First-principles data

Crystal & Symmetry & Case & Method & Remark & Result \\
\hline
antifluorite lithium oxide & - & vanadium atom occupying a lithium lattice site, at the defect's most favorable μ limit & r2SCAN with HSE06 band edges & - & defect formation energy at the valence band maximum (q = -2) 17.21 eV \\
barium zirconate & I4/mcm & zirconium monovacancy (VZr), at the defect's most favorable μ limit & r2SCAN with HSE06 band edges & - & defect formation energy at the valence band maximum (q = +1) 4.77 eV; defect formation energy at the valence band maximum (q = 0) 6.09 eV; defect formation energy at the valence band maximum (q = -1) 7.82 eV; defect formation energy at the valence band maximum (q = -2) 9.54 eV; defect formation energy at the valence band maximum (q = -4) 11.74 eV \\
cinnabar-type mercury selenide & - & arsenic atom occupying a selenium lattice site (AsSe), at the defect's most favorable μ limit & r2SCAN+rVV10 with HSE06 band edges & further charges may be stable & defect formation energy at the valence band maximum (q = +3) 0.81 eV; defect formation energy at the valence band maximum (q = +2) 0.49 eV; defect formation energy at the valence band maximum (q = +1) 0.32 eV; defect formation energy at the valence band maximum (q = 0) 0.86 eV; defect formation energy at the valence band maximum (q = -1) 1.28 eV \\
AgMg$_{2}$InSe$_{4}$ & I$\bar{4}$2m & selenium monovacancy (VSe), at the defect's most favorable μ limit & r2SCAN+rVV10 with HSE06 band edges & further charges may be stable & defect formation energy at the valence band maximum (q = +2) 0.82 eV; defect formation energy at the valence band maximum (q = 0) 2.38 eV \\
MgZnS$_{2}$ & P$\bar{4}$m2 & europium atom occupying a zinc lattice site (EuZn), at the defect's most favorable μ limit & r2SCAN with HSE06 band edges & - & defect formation energy at the valence band maximum (q = +1) 0.16 eV; defect formation energy at the valence band maximum (q = 0) 1.31 eV \\
Rb2Na3ReO6 & C2/m & interstitial H, in the growth that favours it most & r2SCAN with HSE06 band edges & further charges may be stable & defect formation energy at the valence band maximum (q = +1) -2.08 eV; defect formation energy at the valence band maximum (q = 0) 0.06 eV \\
KNa$_{2}$P$_{3}$O$_{9}$ & P$\bar{1}$ & carbon atom occupying an oxygen lattice site (CO), most favourable growth environment for this defect, position 2i, (x, y, z) = (0.15, 0.87, 0.35) & r2SCAN with HSE06 band edges & - & defect formation energy at the valence band maximum (q = +2) 0.01 eV; defect formation energy at the valence band maximum (q = +1) 1.12 eV; defect formation energy at the valence band maximum (q = -1) 7.36 eV; defect formation energy at the valence band maximum (q = -2) 12.70 eV \\
ZnGeAsP & Cc & antisite germanium on the zinc sublattice (GeZn), at the defect's most favorable μ limit & r2SCAN with HSE06 band edges & further charges may be stable & defect formation energy at the valence band maximum (q = +2) -0.13 eV; defect formation energy at the valence band maximum (q = +1) 0.79 eV; defect formation energy at the valence band maximum (q = 0) 1.98 eV \\
Mg2HgCdSe4 & I-42m & Mg on Cd's site, in the growth that favours it most & r2SCAN+rVV10 with HSE06 band edges & - & defect formation energy at the valence band maximum (q = +2) 0.40 eV; defect formation energy at the valence band maximum (q = 0) 0.02 eV \\
bismuth diselenide & C2/m & sulfur atom occupying a selenium lattice site (SSe), most favourable growth environment for this defect, position 4i, (x, y, z) = (0.35, 0, 0.39) & r2SCAN+rVV10 with HSE06 band edges & - & defect formation energy at the valence band maximum (q = 0) 0.02 eV \\
WMoSe2S2 & P-6m2 & Cr on W's site, in the growth that favours it most & r2SCAN+rVV10 with HSE06 band edges & - & defect formation energy at the valence band maximum (q = 0) 1.01 eV; defect formation energy at the valence band maximum (q = -1) 1.85 eV; defect formation energy at the valence band maximum (q = -2) 3.48 eV \\
SrB2S4 & P21/c & Li on Sr's site, in the growth that favours it most & r2SCAN with HSE06 band edges & further charges may be stable & defect formation energy at the valence band maximum (q = 0) 1.11 eV; defect formation energy at the valence band maximum (q = -1) 1.64 eV \\
Cu$_{2}$HgSiSe$_{2}$S$_{2}$ & Fmm2 & nitrogen atom occupying a sulfur lattice site (NS), at the defect's most favorable μ limit & r2SCAN with HSE06 band edges & - & defect formation energy at the valence band maximum (q = 0) 3.48 eV; defect formation energy at the valence band maximum (q = -1) 3.52 eV \\
Rb$_{2}$Cu$_{2}$TiS$_{4}$ & P4$_{2}$/mcm & Er atom occupying a Cu lattice site, growth conditions giving the lowest defect formation energy & r2SCAN with HSE06 band edges & further charges may be stable & defect formation energy at the valence band maximum (q = +2) 0.15 eV; defect formation energy at the valence band maximum (q = +1) 1.69 eV; defect formation energy at the valence band maximum (q = 0) 3.13 eV \\
Y3O4Br & Cmcm & Mg on Y's site, site 4c at 0 0.38 0.25, in the growth that favours it most & r2SCAN with HSE06 band edges & - & defect formation energy at the valence band maximum (q = +1) 2.95 eV; defect formation energy at the valence band maximum (q = 0) 2.80 eV; defect formation energy at the valence band maximum (q = -1) 3.94 eV \\
Ca$_{2}$MgO$_{3}$ & P$\bar{3}$m1 & fluorine atom occupying an oxygen lattice site (FO), Wyckoff position 2d (1/3, 2/3, 0.85), most favorable growth conditions for the defect & r2SCAN with HSE06 band edges & - & defect formation energy at the valence band maximum (q = +1) -3.57 eV; defect formation energy at the valence band maximum (q = 0) 2.11 eV \\